Computed values

Q: What does r²SCAN give for Cs₄YAc₃O₈ in No. 166?
A: The computed electronic band gap is 2.62 eV.

Q: What does LAK give for BaSrAgBi in No. 216 ((111) biaxial strain, ε = +2%)?
A: The computed electronic band gap is 0.15 eV.

Task: estimate the HSE06 result for NiAu₂F₈ in No. 5.
Answer: computed electronic band gap 3.91 eV

Q: What does HSEsol give for MnBO₃ in No. 167?
A: The computed electronic band gap is 0.00 eV.

Task: estimate the TASK result for Cs₂Rb₂K₃NaS₄ in No. 42.
Answer: computed electronic band gap 4.96 eV

Q: What does HSE06 give for BaPtH₄ in No. 71?
A: The computed electronic band gap is 2.91 eV.

Q: What does r²SCAN give for Ga₆AlBN₄As₄ in No. 1 ((001) biaxial strain, ε = -1.5%)?
A: The computed electronic band gap is 0.00 eV.

Task: estimate the r²SCAN result for BaPtGe in No. 198.
Answer: computed electronic band gap 0.00 eV

Task: estimate the HSE06 result for BaPdCl₆ in No. 15.
Answer: computed electronic band gap 2.33 eV

Q: What does optB86b-vdW give for Pr₃Ga₃Ge₂O₁₀S₃ in No. 190 (remark: 4f levels left out)?
A: The computed electronic band gap is 3.04 eV.

Q: What does HSE06+D3(BJ) give for LiS8 in P-1?
A: The computed electronic band gap is 0.00 eV.

Task: estimate the HSE06 result for Mg₂ScPaS₆ in No. 146.
Answer: computed electronic band gap 3.04 eV